Simulation summary

According to DFT-r2SCAN, LaAu3F12 in R-3c has an elastic constant C11 of 67.4 GPa, an elastic constant C12 of 28.0 GPa, an elastic constant C13 of 28.0 GPa, an elastic constant C33 of 29.9 GPa, an elastic constant C44 of 7.5 GPa and an elastic constant C14 of 4.0 GPa.

According to DFT-r2SCAN, Ta2NiRuSn2 in I-42d, tetragonal has a Ta RMS displacement per axis at 298 K of 0.059 Å, a Ni RMS displacement per axis at 298 K of 0.065 Å, a Ru RMS displacement per axis at 298 K of 0.056 Å and a Sn RMS displacement per axis at 298 K of 0.063 Å.

At the DD-RSH-CAM level, a native O interstitial in orthorhombic-I zirconium(IV) oxide shows a (0/2-) defect level above the top of the valence band of 3.06 eV and a (0/2-) defect level below the bottom of the conduction band of 3.24 eV.

According to DFT-r2SCAN, SrPt3Ge2 in P63/mmc, hexagonal has an abs(CQ) for Ge of 37.1 MHz and a highest ν_NQR(Ge) of 6.19 MHz.